First-principles data

r2SCAN run on Zr6FeGaSn [No. 174] finished: unit cell volume = 185.5 Å³, number of atoms in the cell = 9, volume per atom = 20.61 Å³
rev-vdW-DF2 run on Sn2SbTe [No. 123] finished: unit cell volume (Z = 1) = 122.1 Å³
PET-OMat-S (machine-learned potential) run on SiC [No. 166] finished: unit cell volume (hexagonal axes, Z = 6) = 133.4 Å³
PBEsol run on ordered In0.75Ga0.25N [No. 160] finished: unit cell volume (hexagonal axes, 24 atoms) = 347.0 Å³
MACE-MPA-0+D3(BJ) (machine-learned potential) run on Ag4CuAuNb2Te8 [No. 119] finished: unit cell volume (32 atoms) = 943.9 Å³, volume per atom = 29.50 Å³
r2SCAN run on Tl2PbCr2O8 [No. 166] finished: unit cell volume (hexagonal axes) = 621.3 Å³, number of formula units Z = 3
r2SCAN run on Pd4InGe [No. 62] finished: unit cell volume = 385.4 Å³, number of atoms in the cell = 24
r2SCAN run on Ti5Pt [No. 10] finished: unit cell volume (6 atoms) = 98.39 Å³, volume per atom = 16.40 Å³
r2SCAN run on MnFe3N4 [P-4m2] finished: unit cell volume = 86.96 Å³, number of formula units Z = 1, volume per atom = 10.87 Å³
r2SCAN+rVV10 run on AcTh2H6 [No. 139] finished: unit cell volume (Z = 2) = 262.4 Å³
PBEsol run on NaHTe [No. 5] finished: unit cell volume (12 atoms) = 366.6 Å³
PBE run on Ca2TiRuO6 [P4/mmm] finished: unit cell volume (10 atoms) = 117.9 Å³, volume per atom = 11.79 Å³
r2SCAN run on FeCoB [No. 46] finished: unit cell volume = 106.2 Å³, number of formula units Z = 4, volume per atom = 8.850 Å³
r2SCAN run on Hf2TiGa2 [No. 127] finished: unit cell volume = 183.8 Å³, number of atoms in the cell = 10, volume per atom = 18.38 Å³
r2SCAN+rVV10 run on SiTe2 [No. 72] finished: unit cell volume (12 atoms) = 414.7 Å³
r2SCAN+U run on Mg3Ni3Fe2O9 [No. 157] finished: unit cell volume (Z = 1) = 165.2 Å³
r2SCAN run on CuMnVF6 [No. 102] finished: unit cell volume (Z = 2) = 223.6 Å³
LDA run on Mg3Ga [No. 221] finished: unit cell volume (4 atoms) = 77.15 Å³
rVV10 run on wurtzite CdS [No. 186] finished: unit cell volume (4 atoms) = 105.2 Å³
r2SCAN run on Ni2CuB [No. 12] finished: unit cell volume = 152.0 Å³, number of atoms in the cell = 16, volume per atom = 9.500 Å³
PBEsol run on Co3Ag3Cu [No. 160] finished: unit cell volume (hexagonal axes) = 281.3 Å³, number of atoms in the cell = 21
rev-vdW-DF2 run on B2O3 [No. 167] finished: unit cell volume (hexagonal axes) = 299.3 Å³, number of formula units Z = 6, volume per atom = 9.975 Å³
SevenNet-0 (machine-learned potential) run on AgCuHgSnSe4 [C2] finished: unit cell volume = 437.1 Å³, number of formula units Z = 2
mBEEF run on TaNbMoPd [No. 216] finished: unit cell volume = 259.9 Å³, number of atoms in the cell = 16
PBEsol run on TaW3 [No. 123] finished: unit cell volume = 64.36 Å³, number of atoms in the cell = 4
r2SCAN run on Hf2ZrTaN4 [Pmm2] finished: unit cell volume = 91.37 Å³, number of atoms in the cell = 8, volume per atom = 11.42 Å³
LDA run on TiSiO4 [No. 65] finished: unit cell volume = 106.9 Å³, number of formula units Z = 2
PBE run on NbGa3 [I4/mmm] finished: unit cell volume (Z = 2) = 129.2 Å³
r2SCAN run on Ag3Mg4In2AlS10 [C2] finished: unit cell volume = 923.2 Å³, number of formula units Z = 2, volume per atom = 23.08 Å³
PBEsol run on ordered InP0.8Sb0.2 [No. 8] finished: unit cell volume (20 atoms) = 540.2 Å³
PBE run on CuCo7 [P4/mmm] finished: unit cell volume (8 atoms) = 88.82 Å³
PBEsol run on USbS [No. 129] finished: unit cell volume (Z = 2) = 131.4 Å³